anatase (titanium(IV) oxide), at 1.5 GPa by GFN1-xTB (tight binding) → lowest optical phonon frequency at Γ (imaginary shown as negative) -61.86 cm-1